DFT results

[r2SCAN+rVV10] P-4m2 AlInAs2(001) [zincblende (100)] on R-3m RbNdO2(10-14): work of separation = 0.67 J/m², shortest distance across = 2.07 Å, interface dipole = 1.84 eV
[r2SCAN+U] NiMoO4·H2O (C2/c): mean spins with what they induce (Ni) = 2 μB
[PBEsol] Mg4Ag4Bi3Sb (I4mm): elastic constant C33 = 86.55 GPa, elastic constant C44 = 5.85 GPa, Poisson's ratio (Hill average) = 0.413, longitudinal speed of sound in a polycrystal = 3.008 km/s, transverse speed of sound in a polycrystal = 1.156 km/s, elastic Debye temperature = 137.8 K
[SOGGA] HfZr2O (Cmmm): density of states within about 0.2 eV of the Fermi level = 0.425 states/eV per atom, mean Fermi velocity = 4.360 10⁵ m/s, Drude plasma energy (mean over directions) = 3.841 eV, resistivity times mean free path, ρλ (mean over directions) = 17.26 10⁻¹⁶ Ω m²
[r2SCAN] Mg2ZrRh2 (Cmmm): states at the Fermi level = 0.42 per eV per atom
[r2SCAN+rVV10] Cs2LaInBr6 (P21/c): band centre from the valence band top (filled shells, In 5s) = -2.27 eV, electrons per atom (filled shells, In 5p) = 0.9, electrons per atom (filled shells, Br 4p) = 5.5, band centre from the valence band top (filled shells, Br 4p) = -2.24 eV
[PBEsol] TaPd6Sb (P4/mmm): bulk modulus = 194 GPa
[r2SCAN] Mg2CdTeSe2 (Cmc21): net magnetic moment = 0.00 μB/atom
[r2SCAN+rVV10] Rb4SiSe4 (P42/nmc): energy above hull = 20 meV/atom, cohesive energy = 3.35 eV/atom, density = 3.63 g/cm³
[r2SCAN with HSE06 band edges] LiAuF4 (C2/c), S on F's site, site 8f at 0.11 0.1 0.68: zero phonon line (hole capture at charge -1) = 3.12 eV, relaxation energy (hole capture at charge -1) = 0.76 eV, mean phonon energy (hole capture at charge -1) = 44 meV, classical barrier to nonradiative capture (hole capture at charge -1) = 1.81 eV, emission peak if radiative (hole capture at charge -1) = 2.35 eV, emission width at 300 K (hole capture at charge -1) = 0.52 eV
[optB88-vdW] Ba2Bi2O2Te3 (C2/m): computed band gap = 1.22 eV
[r2SCAN shifted to the HSE06 gap] RbPuWO6 (Imma): computed onset above band gap = 0.15 eV, onset of direct absorption at 10 per μm = 3.00 eV, direct absorption at 589 nm = 0.00 per μm, efficiency of an ideal solar cell 0.5 μm thick by direct absorption = 11.1 %
[HSE06] beta-gallium sesquioxide (C2/m), pair made of beryllium substituting for gallium and titanium substituting for gallium (BeGa–TiGa) (remark: the host may rearrange around Be_Ga–Ti_Ga(+2)): transition level above valence band (+2/+1) = 0.29 eV, transition level below conduction band (+2/+1) = 3.89 eV
[HSE06] C8H6N3NaO2 (C2/c): computed least direct gap = 4.24 eV, computed band gap with spin-orbit coupling = 4.06 eV
[r2SCAN+U] Co3O5F (P2/m): bulk modulus = 200 GPa
[r2SCAN with HSE06 band edges] Ag2CdZn3Ga2S8 (P1), zinc-site vacancy (VZn), Wyckoff position 1a (0.49, 0.83, 0.76) (remark: further charges may be stable): unpaired electrons (charge +2) = 0.00, unpaired electrons (charge -1) = 1, unpaired electrons (charge -2) = 0.00
[PBEsol] sodium metaantimonite (C2/c) (remark: doubtful: it relaxed to a cell whose proportions differ from the given one's by over 8%): transverse speed of sound in a polycrystal = 2.203 km/s, elastic Debye temperature = 294.8 K
[r2SCAN] AgIn(BF4)2 (P-3): elastic constant (C11) = 18.3 GPa, elastic constant (C12) = 9.9 GPa, elastic constant (C13) = 8.9 GPa, elastic constant (C33) = 15.1 GPa, elastic constant (C44) = 4.8 GPa, elastic constant (C14) = 0.9 GPa
[r2SCAN] EuNiSbH (P3m1): sizes of spin moments (with spin-orbit coupling, Eu) = 6.52 μB
[r2SCAN+rVV10 with HSE06 band edges] dilanthanum trisulfide (Pnma), nitrogen substituting for sulfur (NS), 4c (0.15, 0.25, 0.78): unpaired electrons (charge +2) = 1, unpaired electrons (charge +1) = 0.00, unpaired electrons (charge -1) = 0.00
[HSE06] LaSbAs2 (Cm): computed band gap with spin-orbit coupling = 0.00 eV
[r2SCAN] Cu5In2S7 (C2): resistivity times mean free path along worst axis = 26.2 ×10⁻¹⁶ Ω m²
[PBEsol] Ba2PtCuSb2 (P-6m2), +3% (0001) biaxial strain, out-of-plane dimension fixed: density of states within about 0.2 eV of the Fermi level = 0.521 states/eV per atom, energy relative to the unstrained cell = 25.88 meV/atom, mean in-plane stress, positive in tension = 4.533 GPa
[HSE06] Ag4CuF6 (P4/mnc): computed least direct gap = 2.43 eV